{"formula": "Co2Si", "sg": "P-62m", "xc": "r²SCAN", "net magnetic moment [μB/formula unit]": 2.22}